Computed values

[DFT (LDA)] Ba2InPO6 [Fm-3m, #225], +2.25% biaxial strain in the (001) plane: lowest q = 0 optical phonon frequency ν_opt (minus sign if imaginary) = 118.6 1/cm
[r2SCAN+rVV10] ordered TiS0.5Se1.25Te0.25 [P3m1, #156]: lowest q = 0 optical phonon frequency ν_opt (minus sign if imaginary) = 19.77 1/cm
[SevenNet-0 (machine-learned potential)] CaLa2Ga3 [P4/mmm, #123]: lowest q = 0 optical phonon frequency ν_opt (minus sign if imaginary) = 43.52 1/cm
[DFT-HSE06] MgZrPtAg [F-43m]: lowest q = 0 optical phonon frequency ν_opt (minus sign if imaginary) = 65.94 1/cm
[DFT-PBEsol] Ag2ZnPbS2Te2 [Fmm2]: lowest q = 0 optical phonon frequency ν_opt (minus sign if imaginary) = 32.69 1/cm
[DFT-PBEsol] CaAuH3 [R3m, #160]: lowest q = 0 optical phonon frequency ν_opt (minus sign if imaginary) = -193.8 1/cm
[DFT-r2SCAN] MoPdNi2Ge2 [P4mm], -1% uniaxial strain along [001]: lowest q = 0 optical phonon frequency ν_opt (minus sign if imaginary) = 98.24 1/cm
[DFT-PBEsol] Zr2InN MAX phase: lowest q = 0 optical phonon frequency ν_opt (minus sign if imaginary) = 66.10 1/cm
[optB88-vdW] HfSeTe [P3m1, #156]: lowest q = 0 optical phonon frequency ν_opt (minus sign if imaginary) = 86.61 1/cm
[PET-OMAD-S (machine-learned potential)] Na2HgSiS4 [I-42m, #121]: lowest q = 0 optical phonon frequency ν_opt (minus sign if imaginary) = 34.68 1/cm
[DFT-PBEsol] titanium dioxide-B, -0.5% uniaxial strain along [010]: lowest q = 0 optical phonon frequency ν_opt (minus sign if imaginary) = 124.3 1/cm, direction-averaged optical dielectric constant = 6.066, long-wavelength index of refraction (isotropic average) = 2.463; vs expt.: unstrained TiO2 (phase not stated): refractive index 2.71 (polymorph); unstrained TiO2 (rutile, P42/mnm): electronic permittivity 7.37 (weighted mean over directions)
[SOGGA] ScNi4Au [F-43m, #216]: lowest q = 0 optical phonon frequency ν_opt (minus sign if imaginary) = 122.4 1/cm
[DFT-r2SCAN] C [Fd-3m], +2.4% biaxial strain in the (110) plane: lowest q = 0 optical phonon frequency ν_opt (minus sign if imaginary) = 1233 1/cm, direction-averaged lattice contribution to the thermal conductivity at 300 K = 1830 W/m·K, mean phonon thermal conductivity κ_ph at 300 K, excluding phonon-isotope scattering = 2616 W/m·K; vs expt.: unstrained C (diamond, Fd-3m): thermal conductivity 2000 W/(m K)
[MACE-MPA-0 (machine-learned potential)] CaVZnF6 [P312, #149], +1.2% biaxial strain in the (0001) plane: lowest q = 0 optical phonon frequency ν_opt (minus sign if imaginary) = 116.1 1/cm
[DFT-r2SCAN] CaAgAsO4 [I-4]: lowest q = 0 optical phonon frequency ν_opt (minus sign if imaginary) = 55.98 1/cm, direction-averaged optical dielectric constant = 2.832, long-wavelength index of refraction (isotropic average) = 1.683
[SOGGA] RhPdCuAl [F-43m, #216]: lowest q = 0 optical phonon frequency ν_opt (minus sign if imaginary) = 182.5 1/cm
[DFT-HSE06] NiAg2In [I4/mmm, #139]: lowest q = 0 optical phonon frequency ν_opt (minus sign if imaginary) = 77.45 1/cm
[DFT-PBEsol] Ru3Rh2Al5 [P2/m, #10]: lowest q = 0 optical phonon frequency ν_opt (minus sign if imaginary) = 134.6 1/cm, total EPC strength λ = 0.247, electron mean free path at 300 K = 13.46 nm
[SevenNet-l3i5 (machine-learned potential)] SrBi2HfO6 [R3], at 9 GPa: lowest q = 0 optical phonon frequency ν_opt (minus sign if imaginary) = 97.38 1/cm
[BLYP] CoSb2 (cobalt diantimonide) [I4/mcm, #140]: lowest q = 0 optical phonon frequency ν_opt (minus sign if imaginary) = 13.69 1/cm
[PET-MAD-S 1.6 (machine-learned potential)] Y5Cu4Ga [P4/mmm, #123]: lowest q = 0 optical phonon frequency ν_opt (minus sign if imaginary) = 39.90 1/cm
[DFT-PBEsol] ScMgAl [Imma, #74]: lowest q = 0 optical phonon frequency ν_opt (minus sign if imaginary) = 102.9 1/cm, total EPC strength λ = 0.353, electron mean free path at 300 K = 4.949 nm
[LC-ωPBE] MgBeZn2S4 [P3m1]: lowest q = 0 optical phonon frequency ν_opt (minus sign if imaginary) = 61.02 1/cm
[PET-OMat-S (machine-learned potential)] Ta3Mn [P4/mmm, #123]: lowest q = 0 optical phonon frequency ν_opt (minus sign if imaginary) = 100.5 1/cm